vdW-DF-cx run on alpha-As2Te3 finished: isotropic transverse contraction ratio = 0.217, second-order elastic constant C11 = 57.7 GPa, second-order elastic constant C12 = 11.3 GPa, second-order elastic constant C13 = 14.8 GPa